With r²SCAN, we obtain for a (001)-oriented surface of orthorhombic barium bismuth selenide (BaBiSe3) (No. 19) a surface energy per unit area of 0.36 J/m2.
With r²SCAN, we obtain for a (103)-oriented surface of tetragonal Ca3YZn4 intermetallic (No. 123) (remark: perhaps lowered by a distortion) a surface energy per unit area of 0.91 J/m2.